compound; space group; method; remark; total spin moment per formula unit [μB]
monoclinic Cd2MgS4Zn; #7; DFT (r2SCAN); -; 0.00
orthorhombic MnOSrTe; #63; DFT (r2SCAN); another spin order may be lower; 3.87
hexagonal MnNb2Ru3; #194; DFT (r2SCAN); -; 0.00
VTa2NbSe8; Pmmm; PBE+U; another spin order may be lower; 2.18
MoSi2; P6222; DFT (r2SCAN); -; 0.00
cubic DyTl; #221; DFT (r2SCAN); 4f moments left out; 0.00
Na2Ti2TeO8; Pnnm; r2SCAN+rVV10; -; 0.00
rhombohedral Al2MgS4; #166; HSE06+D3; -; 0.00
monoclinic BiO4Y; #14; HSE06+D3; -; 0.00
tetragonal In2MgPd4Si; #123; DFT (r2SCAN); -; 0.00
monoclinic Br2O5Sb4; #14; r2SCAN+rVV10; -; 0.00
trigonal Hg2Se6Ta3; #156; DFT-PBEsol; -; 0.00